[r²SCAN+rVV10] Rb2PtTe2 [Immm, no. 71]: bulk modulus = 27 GPa
[r²SCAN+rVV10] V0.133Hg0.867Se [F-43m, no. 216], configurationally random alloy: energy of formation = -0.28 eV/atom
[r2SCAN meta-GGA] Pd5Pt4Ge4 [I4/m, no. 87]: resistivity times mean free path along worst axis = 28.4 ×10⁻¹⁶ Ω m²
[r2SCAN meta-GGA] Rb2SrPuO4 [P2/m, no. 10]: sizes of spin moments (with spin-orbit coupling, Pu) = 3.37 μB
[r²SCAN+U] MnIn3O6 [R-3, no. 148]: calculated band gap = 0.46 eV
[r²SCAN+U] LiV(SO4)2 [P1, no. 1]: mean Bader basin volume (Li) = 3.2 Å³, mean Bader basin volume (V) = 8.0 Å³, mean Bader basin volume (S) = 3.4 Å³, mean Bader basin volume (O) = 15.5 Å³
[DFT (PBEsol)] Pb3Sn3SeS5 [Cm], +0.75% biaxial strain in the (100) plane (remark: without LO-TO splitting): top optical phonon = 223 cm-1
[r2SCAN meta-GGA] Cd2BeO3 [Cmc2_1, no. 36]: shear modulus = 42.2 GPa, Young's modulus = 115 GPa, Poisson ratio = 0.36, density = 6.47 g/cm³, hydrostatic bulk modulus = 138 GPa, universal anisotropy index = 0.20